{"formula": "WReCo₃Ni₃", "sg": "P6̄m2", "xc": "DFT (r2SCAN)", "magnetic moment [μB/formula unit]": 0.00}
{"formula": "MnAuNi", "sg": "I4mm", "xc": "BLYP", "remark": "not the ground state", "magnetic moment per formula unit [μB]": 4.16}
{"formula": "Ruddlesden-Popper Sr3Fe2O6", "sg": "I4/mmm", "xc": "hybrid DFT (HSE06)", "remark": "not the ground state", "net magnetic moment [μB per formula unit]": 10.00}
{"formula": "WTi2VO8", "sg": "C222", "xc": "DFT (PBE)", "remark": "another spin order may be lower", "total magnetic moment [μB/formula unit]": 2.55}
{"formula": "CoRhNiAg", "sg": "Cmm2", "xc": "DFT (PBEsol)", "remark": "another spin order may be lower", "net magnetic moment [μB/formula unit]": 3.04}
{"formula": "TiB₂O₅", "sg": "R3m", "xc": "r2SCAN+U", "total moment μ_tot [μB per formula unit]": 0.00}
{"formula": "MnTi2PbO6", "sg": "R3", "xc": "DFT-LDA", "remark": "another spin order may be lower", "magnetic moment [μB/formula unit]": 5.0}
{"formula": "spiroffite-type Co₂Te₃O₈", "xc": "DFT (PBEsol)", "remark": "other calculations of this phase find no net moment", "total magnetic moment [μB/formula unit]": 6.00}